{"compound": "V2O2F3", "space_group": "P-1", "method": "r²SCAN+U", "heat capacity per unit mass at constant volume and 298 K [kJ/(kg K)]": 0.712}
{"compound": "Ge2Sn2Sr", "space_group": "P-3m1, #164", "method": "r²SCAN", "R(450 nm) [%]": 61, "R(550 nm) [%]": 59, "R(633 nm) [%]": 55, "R(650 nm) [%]": 54}
{"compound": "KSbZn", "space_group": "P63/mmc, #194", "method": "r²SCAN+rVV10", "total magnetic moment per atom [μB/atom]": 0.00}
{"compound": "TiAl(101) in contact with rock salt-type CaO(110)", "method": "r²SCAN+rVV10", "remark": "this method failed a lab check: a work of adhesion's change between two substrates", "W_sep [J m⁻²]": 1.78, "adhesion work (no more than twice the surface energy of the metal) [J m⁻²]": 1.78, "equilibrium contact angle [degrees]": 97}
{"compound": "rhombohedral Bi2Se3(0001) on a hexagonal MoS2(0001) substrate", "method": "r²SCAN+rVV10", "W_sep [J m⁻²]": 0.26, "shortest interatomic distance across the interface [Å]": 3.31, "interface dipole barrier [eV]": -0.05}
{"compound": "stannite CuZn2GaSe4", "space_group": "I-42m", "method": "PBEsol, with the gap widened to HSE06's", "electronic dielectric constant with a scissor shift to the HSE06 band gap": 7.1, "ε_static (Eg widened to the HSE06 value)": 10.0}
{"compound": "C15H10Cl2O", "space_group": "P-1, #2", "method": "r²SCAN+rVV10", "effective mass of holes in a direction inclined at 15° to [1−1−1] [m_e]": 1.6, "effective mass of holes in a direction inclined at 27° to [110] [m_e]": 14, "hole effective mass at 28° from the normal to the bc plane [m_e]": 39}
{"compound": "MnO4Zn2", "space_group": "P4322, #95", "method": "r²SCAN+U", "pressure coefficient of the band gap dE_g/dP [meV/GPa]": 15.7, "theoretical volume deformation potential of the band gap aV [eV]": -2.89, "theoretical volume deformation potential of the minimum direct band gap [eV]": -3.01, "relative change in magnetic moment per unit volumetric strain, (dM/M)/(dV/V)": 0.49, "incompressibility K [GPa]": 184}